Computed values

With Boltzmann equation in PET-MAD, on a structure that the potential relaxed and DFT didn't, we obtain for MgGeTeO6 (P42nm) (temperature: 300, grain: 20) a κC/(κP + κC) at 300 K (phonon BTE, ML potential) of 1.45 %, a Γ_4ph/Γ_total of heat-carrying modes (300 K, BTE, ML potential) of 2.7 %, a Λ50 at 300 K (phonon BTE, MLIP) of 79.2 nm, a lattice thermal conductivity κa at 300 K (Boltzmann transport, ML potential) of 21.50 W/(m·K), a MLIP-BTE κl ∥ b at 300 K of 21.50 W/(m·K) and a κph ∥ c (300 K, BTE, ML potential) of 25.98 W/(m·K).
With r2SCAN meta-GGA, we obtain for the calcium tin antimonide CaSn₂Sb (P4/mmm, no. 123) ((001) plane strained biaxially by -4.5%, remaining dimensions unchanged) a DOS within ~0.2 eV of EF of 0.455 states/eV per atom and an avg. in-plane stress (+ = tension) of -6.824 GPa.
Calculations on niobium at the hafnium position (Nb_{Hf}) in Ba₂HfSe₂S₂ (I4/mmm, no. 139) with r2SCAN+rVV10 with HSE06 band edges (remark: further charges may be stable) yield a 0–0 transition energy for hole capture starting from charge state 0 of 0.85 eV, a lattice reorganization energy λ (h⁺ capture, initial q = 0) of 0.27 eV, an average phonon energy for hole capture in charge state 0 of 25 meV, a Huang–Rhys factor S (lower bound, hole capture, q = 0) of 11.1, a classical barrier height Eb for nonradiative h⁺ capture at q = 0 of 0.31 eV and a luminescence peak if a centre of charge 0 captures a hole radiatively of 0.58 eV.
Calculations on Zr₂SSe₂Te (Cm, no. 8) (under uniaxial strain of -1.5% in the [010] direction, other dimensions fixed) with rVV10 yield a lowest optical phonon frequency at Γ (imaginary shown as negative) of 61.94 cm⁻¹.